Computed values

Ti4IrAg (P4/mmm) / DFT-r2SCAN / energy above hull (E_hull) 30 meV/atom / cohesive energy E_c 5.19 eV atom⁻¹ / density of states at the Fermi level 0.51 per eV per atom / bare electronic specific heat coefficient γ 7.20 mJ/(mol K²) / ρ 8.35 g/cc / ΔE_f with SOC -0.397 eV atom⁻¹
Np2Co2In (P4/mbm, no. 127) / DFT-r2SCAN / energy above hull (E_hull) 50 meV/atom / cohesive energy E_c 4.24 eV atom⁻¹ / density of states at the Fermi level 1.00 per eV per atom / bare electronic specific heat coefficient γ 11.75 mJ/(mol K²) / ρ 12.12 g/cc / ΔE_f with SOC -0.138 eV atom⁻¹
CeZnGe (P6_3/mmc, no. 194) / DFT-r2SCAN / energy above hull (E_hull) 0.0 meV/atom / cohesive energy E_c 3.85 eV atom⁻¹ / density of states at the Fermi level 0.28 per eV per atom / bare electronic specific heat coefficient γ 1.95 mJ/(mol K²) / ρ 6.91 g/cc
Cs3MnI5 (I4/mcm) / r²SCAN+U+rVV10 / constant-volume heat capacity at 50 K 166.5 J/(mol K) / constant-volume heat capacity at 100 K 202.5 J/(mol K) / constant-volume heat capacity at 200 K 217.8 J/(mol K) / constant-volume heat capacity at 298 K 221.4 J/(mol K) / constant-volume heat capacity at 600 K 224.1 J/(mol K) / constant-volume heat capacity at 1000 K 224.1 J/(mol K)
Nb4CuInC2 (P-6m2, no. 187) / DFT-r2SCAN / energy above hull (E_hull) 87 meV/atom / cohesive energy E_c 6.30 eV atom⁻¹ / density of states at the Fermi level 0.43 per eV per atom / bare electronic specific heat coefficient γ 8.00 mJ/(mol K²) / ρ 8.03 g/cc
Sr8CeZr7O24 (P-1) / r²SCAN, harmonic, at constant volume / r²SCAN-calculated harmonic lattice heat capacity C_v at 298 K 824 J/(mol K)
ScSe3 (Cmcm) / r²SCAN+rVV10 / vibrational contribution to the entropy at 50 K 14.0 J/(mol K) / vibrational contribution to the entropy at 100 K 49.6 J/(mol K) / vibrational contribution to the entropy at 200 K 106.0 J/(mol K) / vibrational contribution to the entropy at 298 K 143.2 J/(mol K) / vibrational contribution to the entropy at 600 K 211.2 J/(mol K) / vibrational contribution to the entropy at 1000 K 261.6 J/(mol K)
ScPd (Cmmm, no. 65) / PBEsol+DMFT (remark: doubtful: differences from other cells or methods may come from unequal k-meshes, smearings or other settings) / electronic specific heat coefficient 2.994 mJ/(mol K²); vs experiment: ScPd (CsCl type, Pm-3m): Sommerfeld coefficient 3.68 mJ/(mol K²)
CrCl2F4 (C2/m, no. 12) / r²SCAN+rVV10 / energy above hull (E_hull) 52 meV/atom / cohesive energy E_c 3.38 eV atom⁻¹ / density of states at the Fermi level 0.47 per eV per atom / bare electronic specific heat coefficient γ 7.70 mJ/(mol K²) / ρ 3.12 g/cc
Ta4CoAl3 (Cm, no. 8) / PBEsol+DMFT / electronic specific heat coefficient 22.920 mJ/(mol K²)
Ti6AlSb (Amm2, no. 38) / DFT-r2SCAN / energy above hull (E_hull) 15 meV/atom / cohesive energy E_c 4.63 eV atom⁻¹ / density of states at the Fermi level 0.49 per eV per atom / bare electronic specific heat coefficient γ 9.36 mJ/(mol K²) / ρ 5.24 g/cc / ΔE_f with SOC -0.354 eV atom⁻¹
Ru4AlGe3 (P4/mmm) / DFT-r2SCAN / energy above hull (E_hull) 20 meV/atom / cohesive energy E_c 5.43 eV atom⁻¹ / density of states at the Fermi level 0.20 per eV per atom / bare electronic specific heat coefficient γ 3.76 mJ/(mol K²) / ρ 9.99 g/cc
Sc4MgGe4 (Pnma, no. 62) / DFT-r2SCAN / energy above hull (E_hull) 0.0 meV/atom / cohesive energy E_c 4.54 eV atom⁻¹ / density of states at the Fermi level 0.54 per eV per atom / bare electronic specific heat coefficient γ 11.52 mJ/(mol K²) / ρ 4.75 g/cc
ScRuCu2 (P4/mmm, no. 123) / DFT-r2SCAN / energy above hull (E_hull) 89 meV/atom / cohesive energy E_c 4.72 eV atom⁻¹ / density of states at the Fermi level 0.51 per eV per atom / bare electronic specific heat coefficient γ 4.84 mJ/(mol K²) / ρ 8.11 g/cc
La4Ce3TbN8 (R-3m, no. 166) / DFT-r2SCAN / energy above hull (E_hull) 10 meV/atom / density of states at the Fermi level 0.53 per eV per atom / bare electronic specific heat coefficient γ 20.0 mJ/(mol K²) / ρ 7.55 g/cc / total magnetic moment without the Tb 4f contribution 1.62 μB per formula unit
C6H14Cl4N4 (Pnnm) / r²SCAN+rVV10 / vibrational contribution to the entropy at 50 K 31 J/(mol K) / vibrational contribution to the entropy at 100 K 95 J/(mol K) / vibrational contribution to the entropy at 200 K 213 J/(mol K) / vibrational contribution to the entropy at 298 K 311 J/(mol K) / vibrational contribution to the entropy at 600 K 552 J/(mol K) / vibrational contribution to the entropy at 1000 K 795 J/(mol K)
TiMoCo (P3m1), on the lattice of WMoCo / PBEsol+DMFT / electronic specific heat coefficient 15.618 mJ/(mol K²)
AgGa8Al5 (I-4, no. 82) / DFT-r2SCAN / energy above hull (E_hull) 121 meV/atom / cohesive energy E_c 3.00 eV atom⁻¹ / density of states at the Fermi level 0.37 per eV per atom / bare electronic specific heat coefficient γ 12.2 mJ/(mol K²) / ρ 5.19 g/cc
glassy As7Sb9Se84 / r²SCAN+rVV10 (remark: a learned potential made the glass) / vibrational contribution to the entropy at 300 K 5.36 k_B per atom / ZPVE 23.8 meV/atom
PbTiO3 (P2/c, no. 13) / r²SCAN, harmonic / upper-to-lower edge frequency ratio of the lowest phonon band gap (r2SCAN, 1 if no gap) 1.32 / zero-point energy (r2SCAN) 59.0 meV/atom / phonon entropy at 298 K calculated with r2SCAN 132.5 J/(mol K); vs experiment: PbTiO3 (distorted CaTiO3 type, P4mm): standard entropy 26.75 cal/(mol K) (298 K)
Nb3Co (P4/mmm, no. 123) / PBEsol+DMFT / electronic specific heat coefficient 18.908 mJ/(mol K²)
Co2Ir2NiAg (Amm2, no. 38) / PBEsol+DMFT / electronic specific heat coefficient 48.060 mJ/(mol K²)
LaFe6Si6 (P6/mmm, no. 191) / DFT-r2SCAN / energy above hull (E_hull) 126 meV/atom / cohesive energy E_c 4.85 eV atom⁻¹ / density of states at the Fermi level 0.36 per eV per atom / bare electronic specific heat coefficient γ 11.2 mJ/(mol K²) / ρ 6.05 g/cc
Bi3InTe4 (I4/mmm, no. 139) / r²SCAN+rVV10 / energy above hull (E_hull) 108 meV/atom / cohesive energy E_c 2.71 eV atom⁻¹ / density of states at the Fermi level 0.49 per eV per atom / bare electronic specific heat coefficient γ 9.28 mJ/(mol K²) / ρ 7.92 g/cc / ΔE_f with SOC -0.174 eV atom⁻¹